Calculated properties

DFT-r2SCAN predicts that hexagonal YNi5 [P6/mmm, no. 191] has a mean Bader charge on yttrium atoms of 1.74 e and a mean Bader charge on nickel atoms of -0.35 e.
DFT-r2SCAN gives monoclinic Sc2Hf [Cm, no. 8] a mean Bader charge on scandium atoms of 0.69 e and a mean Bader charge on hafnium atoms of -1.37 e.
DFT-r2SCAN predicts that orthorhombic NpCo2GeC [Cmcm, no. 63] has a mean Bader charge on neptunium atoms of 1.66 e, a mean Bader charge on cobalt atoms of -0.03 e, a mean Bader charge on germanium atoms of -0.36 e and a mean Bader charge on carbon atoms of -1.23 e.
r2SCAN+U gives orthorhombic Li4UF8 [Pnma, no. 62] a mean Bader charge on lithium atoms of 0.92 e, a mean Bader charge on uranium atoms of 2.90 e and a mean Bader charge on fluorine atoms of -0.82 e.
DFT-r2SCAN predicts that orthorhombic KPbVO4 [Pnma, no. 62] has a mean Bader charge on potassium atoms of 0.86 e, a mean Bader charge on lead atoms of 1.47 e, a mean Bader charge on vanadium atoms of 2.21 e and a mean Bader charge on oxygen atoms of -1.14 e.
r2SCAN+U gives Co2FeF8 [Fmm2] a mean Bader charge on cobalt atoms of 1.81 e, a mean Bader charge on iron atoms of 2.16 e and a mean Bader charge on fluorine atoms of -0.72 e.
DFT-r2SCAN gives tetragonal MnAl3 [I4/mmm, no. 139] a mean Bader charge on manganese atoms of -0.80 e and a mean Bader charge on aluminum atoms of 0.27 e.
DFT-r2SCAN gives cubic ZrPd2Cd [Fm-3m, no. 225] a mean Bader charge on zirconium atoms of 1.74 e, a mean Bader charge on palladium atoms of -0.95 e and a mean Bader charge on cadmium atoms of 0.15 e.
DFT-r2SCAN gives monoclinic Ir3S4 [C2/m, no. 12] a mean Bader charge on iridium atoms of 0.44 e and a mean Bader charge on sulfur atoms of -0.33 e.
DFT-r2SCAN gives orthorhombic Sr6Ag5 [Immm, no. 71] a mean Bader charge on strontium atoms of 1.24 e and a mean Bader charge on silver atoms of -1.49 e.
DFT-r2SCAN gives Na2MnUN4 [P2/m] a mean Bader charge on sodium atoms of 0.84 e, a mean Bader charge on manganese atoms of 1.60 e, a mean Bader charge on uranium atoms of 2.47 e and a mean Bader charge on nitrogen atoms of -1.44 e.
DFT-r2SCAN gives Ca3Mg7In4 [C2/m] a mean Bader charge on calcium atoms of 1.34 e, a mean Bader charge on magnesium atoms of 1.08 e and a mean Bader charge on indium atoms of -2.91 e.
DFT-r2SCAN gives tetragonal BaPt2P2 [I4/mmm, no. 139] a mean Bader charge on barium atoms of 1.37 e, a mean Bader charge on platinum atoms of -0.51 e and a mean Bader charge on phosphorus atoms of -0.18 e.
DFT-r2SCAN predicts that trigonal Mg2NbRh3 [P-3m1, no. 164] has a mean Bader charge on magnesium atoms of 1.59 e, a mean Bader charge on niobium atoms of 1.31 e and a mean Bader charge on rhodium atoms of -1.50 e.
DFT-r2SCAN gives cubic Pd3CrSe4 [P-43m, no. 215] a mean Bader charge on palladium atoms of 0.08 e, a mean Bader charge on chromium atoms of 1.06 e and a mean Bader charge on selenium atoms of -0.33 e.
DFT-r2SCAN gives monoclinic ReN2 [P21/c, no. 14] a mean Bader charge on rhenium atoms of 1.98 e and a mean Bader charge on nitrogen atoms of -0.99 e.